Computed values

Ag on As's site in Rb2AgAs3Se6 (P21/c) (site 4e at 0.28 0.09 0.65) was studied in r2SCAN+rVV10 with HSE06 band edges, where its no. of unpaired e⁻ (charge +1) equals 1, its no. of unpaired e⁻ (charge 0) equals 0.00, its no. of unpaired e⁻ (charge -1) equals 1 and its no. of unpaired e⁻ (charge -2) equals 0.00.

Within HSE06, rhombohedral InGaCr2O6 (R3) is found to have a largest magnitude of the magnetisation integrated over one Cr-centred atomic sphere of 2.50 μ_B.